{"compound": "hexagonal Ca₃AuAl₃Ge₂", "space_group": "P6̄2m, hexagonal", "method": "PBEsol", "remark": "without LO-TO splitting", "highest phonon wavenumber at q = 0 (without LO–TO splitting) [cm-1]": 311}
{"compound": "Ba2PdGe2", "space_group": "C2/m", "method": "r2SCAN", "imaginary part of the interband dielectric function at 0.5 eV": 49, "imaginary part of the interband dielectric function at 0.75 eV": 21, "imaginary part of the interband dielectric function at 1 eV": 17, "imaginary part of the interband dielectric function at 1.25 eV": 16, "imaginary part of the interband dielectric function at 1.5 eV": 13, "imaginary part of the interband dielectric function at 2 eV": 11}
{"compound": "CeRu2Al10", "space_group": "Cmcm", "method": "r2SCAN", "imaginary part of the interband dielectric function at 0.5 eV": 52, "imaginary part of the interband dielectric function at 0.75 eV": 41, "imaginary part of the interband dielectric function at 1 eV": 33, "imaginary part of the interband dielectric function at 1.25 eV": 32, "imaginary part of the interband dielectric function at 1.5 eV": 32, "imaginary part of the interband dielectric function at 2 eV": 30}
{"compound": "cubic ScRuRhGa", "space_group": "F4̄3m, cubic", "method": "r2SCAN", "imaginary part of the interband dielectric function at 0.5 eV": 43, "imaginary part of the interband dielectric function at 0.75 eV": 24, "imaginary part of the interband dielectric function at 1 eV": 19, "imaginary part of the interband dielectric function at 1.25 eV": 11, "imaginary part of the interband dielectric function at 1.5 eV": 16, "imaginary part of the interband dielectric function at 2 eV": 17}
{"compound": "B-diniobium pentoxide (001)", "space_group": "C2/c, monoclinic", "system": "O termination above O", "method": "r2SCAN", "shift of the outer O atoms toward the vacuum, relative to the slab midplane [angstrom]": 0.10}
{"compound": "Ta2NbMn", "space_group": "P4/mmm", "method": "r2SCAN", "atomic volume [Å³ per atom]": 16.1}
{"compound": "a-In₁₈Ge₁₀As₂₇Se₄₅ (at.%)", "method": "r²SCAN with HSE06's shift", "remark": "a learned potential made the glass", "refractive index at 1550 nm": 3.205}
{"compound": "BaTiO₃(010) (Amm2)/CaF₂(110) (Fm3̄m) heterojunction", "method": "r²SCAN+rVV10 with HSE06 band edges", "valence band offset Ev(BaTiO₃) − Ev(CaF₂) [eV]": 3.05, "conduction band offset Ec(BaTiO₃) − Ec(CaF₂) [eV]": -2.92}
{"compound": "orthorhombic Sc₃CSb", "space_group": "Cmmm, orthorhombic", "method": "r2SCAN", "lightness (L*)": 67, "a* (CIELAB colour)": 3, "CIELAB b* (+ yellow, − blue)": -2, "CIELAB chroma C*": 4}
{"compound": "triclinic Ag₂CdZn₃Ga₂S₈", "space_group": "P1, triclinic", "method": "r2SCAN", "largest linear electro-optic coefficient [pm/V]": 2.76, "maximum n³r [pm/V]": 38.7, "largest electro-optic n³r normalised to the permittivity along the field [pm/V]": 4.31}
{"compound": "KCeRhS3", "space_group": "P21/m", "method": "r²SCAN+rVV10", "closest Rh–S contact distance [angstrom]": 2.34, "closest Ce–S contact distance [angstrom]": 2.72, "closest K–S contact distance [angstrom]": 3.20}
{"compound": "hexagonal InAl₃Se₄", "space_group": "P6₃mc, hexagonal", "method": "rVV10", "calculated Eg [eV]": 1.04}
{"compound": "tetragonal Hg₄SeSPo₂", "space_group": "I4̄, tetragonal", "method": "r2SCAN", "remark": "without LO-TO splitting", "highest phonon wavenumber at q = 0 (without LO–TO splitting) [cm-1]": 224}
{"compound": "LaCrO₃(110) (Pnma)/MoSe₂(0001) (P6₃/mmc)", "method": "r²SCAN+rVV10", "work per unit area to separate the interface into two free surfaces [J m⁻²]": 0.378, "shortest distance across the interface [angstrom]": 3.15, "interface dipole (ID) [eV]": -0.403}
{"compound": "NbAs(001) (I4₁md)/ZrO₂(001) (P4₂/nmc)", "method": "r²SCAN+rVV10 with HSE06 band edges", "remark": "this method failed a lab check: a barrier's change between two metals on one substrate", "p-type SBH [eV]": 4.66}
{"compound": "monoclinic Hg₃AsClI₂", "space_group": "Pm, monoclinic", "method": "PET-MAD-S 1.6 (machine-learned potential)", "incompressibility [GPa]": 20}